Calculated properties

| formula | space group | system | method | remark | result | lab value |
|---|---|---|---|---|---|---|
| monoclinic ClF₂Rb | #12 | - | DFT (PBEsol) | - | enthalpy of formation -1.74 eV atom⁻¹ | - |
| cubic Bi₂₅FeO₄₀ | #195 | - | r²SCAN+U | the magnetic order is undecided | largest atom-resolved magnetic moment 3.77 μB; volume magnetization μ_0M 0.05 T; energy by which FM order is favored over the best competing order 0.0 meV per magnetic atom | - |
| orthorhombic AgAuSe₆Sr₂Y₂ | #38 | - | hybrid DFT (HSE06) | - | density ρ 6.110 g/cm3; average distance from each atom to its closest neighbor 2.739 Å; a 10.71 Å; b 4.160 Å; cell parameter along the c axis 13.81 Å; mean nearest-neighbour (NN) distance of silver for a coordination number of 4 2.619 Å | - |
| HfTiCu | P4/nmm | - | DFT (r2SCAN) | - | G 60.0 GPa; E 156 GPa; Poisson coefficient 0.30; density ρ 9.54 g/cm3; bulk modulus −V(∂P/∂V) 129 GPa; A_U 0.25 | - |
| monoclinic Ca₃Co₂O₆ | #15 | - | r²SCAN+U | - | formation energy relative to the convex hull 30 meV atom⁻¹; density ρ 4.52 g/cm3 | - |
| rhombohedral Ca₂S₆SrU | #146 | - | r²SCAN+rVV10 shifted to the HSE06 gap | - | RI at 589 nm (polarization ⊥ c) 2.53; n (E ∥ c, λ = 589 nm) 2.56 | - |
| Nb2NiRh | P4/mmm | - | DFT (r2SCAN) | - | C11 254 GPa; C12 222 GPa; C13 171 GPa; C33 345 GPa; C44 108 GPa; C66 105 GPa | - |
| orthorhombic CaLiPaS₄ | #74 | - | r²SCAN+rVV10 shifted to the HSE06 gap | - | refractive index in the long-wavelength limit 2.24; clamped-ion dielectric permittivity ε(∞) 5.00; 589 nm refractive index 2.37; static electronic birefringence 0.177; birefringence at a wavelength of 589 nm 0.213; Abbe number V_d 11 | - |
| rhombohedral LaAlO₃ (11-20)/Na₂S₅ (011) | - | - | r²SCAN+rVV10 with HSE06 band edges | - | valence band offset ΔE_v (positive if lower in Na₂S₅) -1.81 eV; conduction band offset ΔE_c (positive if lower in Na₂S₅) 0.654 eV | - |
| Sr₂NI (10-14) on ZnTe (110) | - | - | r²SCAN+rVV10 | - | work of separation (WoS) 0.526 J m-2; shortest interatomic distance across the interface 1.88 Å; interfacial dipole -1.38 eV | - |
| monoclinic MgNiO₆Pu | #15 | - | r²SCAN+U | - | abs(m_spin) on Ni (SOC) 0.97 μB; abs(m_spin) on Pu (SOC) 1.12 μB | - |
| Ru2Be3 | P4/mbm | - | DFT (r2SCAN) | - | ρλ along the worst axis 129 ×10⁻¹⁶ Ω m² | - |
| Mn4GaC2As | P-6m2 | - | DFT (r2SCAN) | - | NN Mn–C separation 1.96 Å; NN Mn–As separation 2.49 Å; NN Mn–Ga separation 2.68 Å | - |
| trigonal GeSn₂Te₃ | #144 | - | DFT (r2SCAN) | - | κ_L along the highest-κ direction at 300 K (r2SCAN, BTE) 1.30 W/m·K | - |
| zinc blende GaSb | #216 | interstitial Sb, at the allowed chemical potentials that minimize its formation energy | r²SCAN+rVV10 with HSE06 band edges | - | E_form at the VBM (q = +1) 3.32 eV; E_form at the VBM (q = 0) 3.46 eV; E_form at the VBM (q = -1) 4.17 eV; E_form at the VBM (q = -2) 5.35 eV; E_form at the VBM (q = -3) 6.51 eV | - |
| InGeS3 | P-31m | - | r²SCAN+rVV10 | - | average In vibrational frequency ω_av 111 cm⁻¹; average Ge vibrational frequency ω_av 217 cm⁻¹; average S vibrational frequency ω_av 245 cm⁻¹ | - |
| orthorhombic AgCu₂LiO₂ | #72 | - | DFT (r2SCAN) | - | formation energy relative to the convex hull 78 meV atom⁻¹; energy of cohesion 3.83 eV atom⁻¹; density ρ 6.29 g/cm3 | - |
| triclinic Al₃Ba₃N₅ | #2 | - | diffusion Monte Carlo on cohesion (with LDA's fixed nodes) | - | DMC cohesive energy 4.82 eV atom⁻¹ | - |
| monoclinic Cl₈K₂SnTi | #10 | - | r²SCAN+rVV10 | - | number of electrons in occupied 3p states per Cl atom 5.5; centroid of the occupied Cl 3p PDOS (E_VBM = 0) -2.96 eV | - |
| hexagonal Ba₃C₃N₃Rh | #176 | -0.8% strain applied along the [11-20] axis | DFT (r2SCAN) | - | harmonic mean of the directional hole effective masses 1.395 m0; strain energy E_s 0.318 meV atom⁻¹; σ (uniaxial, tension positive) -0.481 GPa | - |
| tetragonal CoFe₂Pt | #123 | - | DFT (r2SCAN) | - | largest spin magnetic moment in an atom-centered sphere 3.19 μB | - |
| K2NiF4 | I4/mmm | - | r²SCAN+U | - | pressure derivative of the highest mode frequency 19.1 cm-1/GPa; −d ln ω_max/d ln V 2.30; minimum mode Grüneisen parameter γ_min (ω ≥ 50 cm-1) 0.28; bulk modulus B 55 GPa | bulk modulus 56.3 GPa (powder, 298 K, high-pressure XRD) |
| tetragonal Fe₄Pt₅Zn | #123 | - | DFT (r2SCAN) | - | C11 372 GPa; C12 99.7 GPa; C13 171 GPa; C33 300 GPa; C44 100 GPa; C66 52.0 GPa | - |
| K3La(AsO4)2 | P21 | (001) surface, ending in O (out of KAsO) over KAs (out of KAsO) and O, from the bulk band edges | DFT (r2SCAN) | - | E_vac − E_CBM 2.40 eV | - |